DFT results

[r²SCAN] rhombohedral CaP2F12 (R-3, rhombohedral): unit cell volume (hexagonal axes) = 600.3 Å³, number of formula units Z = 3